Calculated properties

## Y$_8$MnFe$_4$Sc$_2$GaO$_{24}$ (No. 14)
DFT-r2SCAN results
remark: not an altermagnet
maximum spin polarization of the current over all directions: 0.00 %
largest altermagnetic band splitting: 0.00 eV
mean altermagnetic band splitting: 0.000 eV